## monoclinic disodium octaborate (Na2B8O13) in P21/c, #14
vdW-DF-cx results
computed band gap: 5.54 eV